DFT results

Calculations on monoclinic GaSb₃S₆ (#11) with r2SCAN+rVV10 yield a net magnetic moment of 0.00 μB/formula unit.